DFT results

* AgGa2PSe2 (No. 119): r2SCAN meta-GGA unit-cell volume 278.9 Å³, number of atoms in the cell 12
* copper diselenide (No. 205): PET-OMAD-S (machine-learned potential) unit-cell volume 220.2 Å³, number of atoms in the cell 12